Simulation summary

According to r²SCAN+rVV10, a-Hf–Al–Zr–O (21.8 at.% Hf, 8 at.% Al, 4.9 at.% Zr and 65.3 at.% O) (remark: a learned potential made the glass) has a volumetric mass density of 7.734 g/cc, a Young's modulus E of 148.798 GPa, an average cation coordination number of 6.000, a bond length averaged over all bonds of 2.056 Å and a formation energy per atom of -3.608 eV per atom.
At the DFT-r2SCAN level, RuBe₃ in Pm3̄m shows a ρ_calc of 5.63 g/cc, a decomposition energy (negative if stable) of 112 meV/atom, a cohesion energy of 4.71 eV per atom and an electronic density of states at the Fermi level N(EF) of 0.46 per eV per atom.